Computed values

When Ni5Pt (Cm) is calculated with r2SCAN meta-GGA, the volume of the unit cell (12 atoms) is 138.1 Å³ and the volume per atom is 11.51 Å³. When CaCuMgSi2 (I-4m2, #119) is calculated with MS-PBEl, the volume of the unit cell (Z = 2) is 187.8 Å³ and the volume per atom is 18.78 Å³.